orthorhombic PdGe, (0 1 1) facet by r2SCAN => vacuum work function 4.67 eV
V2Co2Zn (P4/mbm) by r2SCAN + SOC => orbital moment per V atom (M ∥ c) 0.004 μB, V orbital moment for magnetization along the a axis 0.001 μB